First-principles data

compound, symmetry, case, functional, result, measured
PbTe, I4/mmm, -, r²SCAN+rVV10, energy above hull 105 meV/atom; cohesive energy 3.19 eV/atom; density 7.64 g/cm³; formation energy with spin-orbit coupling -0.309 eV/atom, "PbTe (Fm-3m): cohesive energy = 465 kJ/mol (heats of formation), formation enthalpy = -69.5 kJ/mol; PbTe (altaite, Fm-3m): density = 8.164 g/cm³ (293 K)"
Cu2ZnSiTeSe3, Cm, -, DFT-r2SCAN, elastic constant (C44) 41.7 GPa; elastic constant (C55) 41.0 GPa; elastic constant (C66) 19.3 GPa; elastic constant (C15) 0.2 GPa; elastic constant (C25) -0.7 GPa; elastic constant (C35) 0.3 GPa, -
ordered Na2In0.5Ga1.5BiSb7, Pm, "temperature: 600, bands: hse06, carriers: electrons, doping: 19", strained cells' stresses (r²SCAN+rVV10), "longitudinal modulus, as AMSET was given it 45 GPa", -
Sc2GaN3, P21/m, -, DFT-r2SCAN, elastic Debye temperature 732.4 K, -
Sc4SeS4, C2/m, -, DFT-r2SCAN, volume 20.3 Å³ per atom, -
Pt8In2As, P4/mmm, -, DFT-r2SCAN, states at the Fermi level 0.49 per eV per atom, -
CaMnRuSi2, I-4m2, spins parallel, DFT-HSE06, magnetic moment 0.59 μB per atom, -
C13H21Cl2FN2Pd, P-1, -, DFT-HSE06, computed band gap 4.56 eV, -
ScZrIn6, P4/mmm, -, DFT-r2SCAN, mean Bader basin volume (Sc) 13.2 Å³; mean Bader basin volume (Zr) 18.0 Å³; mean Bader basin volume (In) 24.8 Å³, -
YBi(PO4)2, I-4m2, Pb_Bi center, r²SCAN with HSE06 band edges, unpaired electrons (charge +1) 0.00; unpaired electrons (charge 0) 1; unpaired electrons (charge -1) 0.00, -
ordered AgAlTe0.5S1.5, C2, at 300 K, DFT-r2SCAN, median free path (heat carriers) 8.5 nm; median speed (heat carriers) 1.6 km/s; median lifetime (heat carriers) 5.8 ps, -
Fe2Al3, P-3m1, -, DFT-r2SCAN, magnetic moment 0.00 μB per atom, -